Simulation summary

Calculations on CaZn<sub>5</sub> (space group No. 191) with isotropic Eliashberg theory in r2SCAN yield a superconducting temperature by isotropic Eliashberg theory of 0.5 K.
Calculations on Li<sub>6</sub>SnGe (space group No. 123) (spin-orbit: if heavy) with Eliashberg theory (on r2SCAN's linear response, with PBEsol's spin-orbit correction) yield a superconducting temperature by isotropic Eliashberg theory of 0.8 K, a superconducting temperature by anisotropic Eliashberg theory in r2SCAN, with any correction for spin-orbit coupling of 0.8 K, an electron-phonon coupling λ of 0.47, a logarithmic mean energy of the phonons that couple in r2SCAN, with any correction for spin-orbit coupling of 16.1 meV, a Sommerfeld coefficient γ in r2SCAN, with any correction for spin-orbit coupling of 8.89 mJ/(mol K²) and a London penetration depth without defects in r2SCAN, with any correction for spin-orbit coupling of 45 nm.
With isotropic Eliashberg theory in r2SCAN, we obtain for TiAs2Se2 (space group R-3m) (spin-orbit: if heavy) (remark: relaxed again to a c axis 7% longer than its try's) a superconducting temperature by isotropic Eliashberg theory of 0.0 K.
Calculations on ScNb<sub>5</sub>C<sub>6</sub> (space group No. 164) (spin-orbit: if heavy) with isotropic Eliashberg theory in r2SCAN yield a superconducting temperature by isotropic Eliashberg theory of 12.2 K.
Calculations on Li<sub>3</sub>Cd<sub>2</sub>In<sub>3</sub> (space group No. 71) with isotropic Eliashberg theory in r2SCAN yield a superconducting temperature by isotropic Eliashberg theory of 0.7 K.
With isotropic Eliashberg theory in r2SCAN, we obtain for Pd<sub>6</sub>Ag<sub>2</sub>P (space group No. 225) a superconducting temperature by isotropic Eliashberg theory of 0.0 K.